{"formula": "U3Si2C2", "sg": "I4/mmm", "xc": "r2SCAN", "ħω_p (intraband, unscreened) [eV]": 2.37, "lowest bare plasma energy over all polarisations [eV]": 1.37, "energy of the lowest-lying plasmon [eV]": 16.55, "solar absorptance of an opaque sample [%]": 46, "luminous transmittance of a 10 nm thick film [%]": 21, "hyperbolic window width [eV]": 0.00}
{"formula": "Pd4CuSb", "sg": "Cmmm", "xc": "r2SCAN", "copper electric field gradient (Vzz) [×10²¹ V/m²]": -2.18, "copper electric field gradient (EFG) asymmetry parameter": 0.19, "unsigned quadrupole coupling constant (QCC) of Cu [MHz]": 11.6, "Cu NQR frequency ν_NQR (highest line) [MHz]": 5.83, "antimony electric field gradient (Vzz) [×10²¹ V/m²]": -1.06, "antimony electric field gradient (EFG) asymmetry parameter": 0.91}
{"formula": "YAG garnet", "case": "v_O defect", "xc": "r2SCAN with HSE06 band edges", "remark": "further charges may be stable", "zero-phonon line for hole capture in charge state +1 [eV]": 3.55, "Franck–Condon relaxation energy on hole trapping by the +1 charge state [eV]": 1.79, "mean phonon energy Eph for capture of a hole by the +1 charge state [meV]": 51, "lower bound on the HR factor for hole capture at charge +1": 34.9, "classical hole capture barrier from the configuration coordinate diagram (initial charge +1) [eV]": 0.43, "emission maximum assuming radiative hole capture by a center of charge +1 [eV]": 1.76}
{"formula": "Pb3Si4C2Ge5", "sg": "R3m", "xc": "PBEsol", "V/N [Å^3/atom]": 21.7}
{"formula": "SrCuAlTe3", "sg": "P2_1/m", "xc": "r2SCAN+rVV10", "me* (DOS) [mₑ]": 0.58, "effective DOS Nc (T = 300 K) [cm^-3]": 1.1e+19, "energy difference between the first and second conduction bands [eV]": 0.40, "effective mass of a hole (m*h) [mₑ]": 0.52, "effective hole mass for density of states calculations [mₑ]": 1.3, "effective valence band density of states (300 K) [cm^-3]": 3.8e+19}
{"formula": "Ruddlesden-Popper Ca3Ti2O7", "case": "XPS Ti 2p3/2 signal", "xc": "HSE06", "BE relative to the VBM [eV]": 455.09}
{"formula": "CeMnH5", "sg": "Cmcm", "xc": "r2SCAN", "average Bader charge of Ce [e]": 1.85, "average Bader charge of Mn [e]": 0.69, "average Bader charge of H [e]": -0.51}
{"formula": "diamond cubic silicon", "xc": "r2SCAN+SOC", "remark": "The undoped crystal's own electrons and holes change the coefficient by 10 μV/K or more up to 10¹⁹ per cm³ at 900 K, and the second set's often at heavier doping and lower temperature too. Those values hang on the gap, and on giving electrons and holes the same relaxation time. r2SCAN usually makes a gap too narrow. HSE06 gives these bands a gap of 1.13 eV", "electrical conductivity per relaxation time σ/τ of the undoped material at 600 K [×10¹⁸ per Ω m s]": 0.0092, "electrical conductivity per relaxation time σ/τ of the undoped material at 900 K [×10¹⁸ per Ω m s]": 0.20}
{"formula": "Fr3KPt2BiSb3", "sg": "Pm", "xc": "r2SCAN+rVV10", "total magnetic moment per atom [μB/atom]": 0.00}
{"formula": "luzonite Ga0.75Al0.25As", "sg": "P-43m", "case": "v_Ga defect, in the growth that favours it most", "xc": "r2SCAN with HSE06 band edges", "remark": "further charges may be stable", "formation energy (charge +3, Fermi level at VBM) [eV]": 2.31, "formation energy (charge +2, Fermi level at VBM) [eV]": 2.75, "formation energy (charge +1, Fermi level at VBM) [eV]": 2.83, "formation energy (charge 0, Fermi level at VBM) [eV]": 3.13, "formation energy (charge -1, Fermi level at VBM) [eV]": 3.36, "formation energy (charge -2, Fermi level at VBM) [eV]": 4.04}
{"formula": "Au6Zn", "sg": "R-3m", "xc": "r2SCAN", "worst-axis resistivity scaling figure of merit ρ0 × λ [×10⁻¹⁶ Ω m²]": 9.57}
{"formula": "orthorhombic perovskite strontium molybdate(IV)", "sg": "Imma", "case": "(130) surface plane", "xc": "r2SCAN", "surface energy [J/m^2]": 1.45}
{"formula": "V2Mn4Al3", "sg": "P-3m1", "xc": "r2SCAN", "elastic tensor component C11 [GPa]": 232, "elastic tensor component C12 [GPa]": 59.9, "elastic tensor component C13 [GPa]": 21.2, "elastic tensor component C33 [GPa]": 261, "elastic tensor component C44 [GPa]": 57.1, "elastic tensor component C14 [GPa]": 43.8}
{"formula": "KCrUO6(NO3)", "sg": "P2_1/c", "xc": "r2SCAN", "hole mass parallel to the c-axis [mₑ]": 6.8, "effective hole mass parallel to b [mₑ]": 7.0, "mh* normal to the bc plane [mₑ]": 14}
{"formula": "Ca2YPt2", "sg": "P4/mbm", "xc": "r2SCAN", "remark": "metallic, and in good metals electrons carry most of the heat", "B/G": 2.45, "longitudinal sound velocity vL [km/s]": 3.76, "S-wave velocity VS [km/s]": 1.93, "vm [km/s]": 2.16, "characteristic Debye temperature Θ [K]": 222, "minimum lattice thermal conductivity [W/(m K)]": 0.51}
{"formula": "ordered InAs0.75P0.25", "sg": "Pmm2", "case": "As_P defect, in the growth that favours it most", "xc": "r2SCAN+rVV10 with HSE06 band edges", "E_form (EF at midgap) [eV]": 0.03}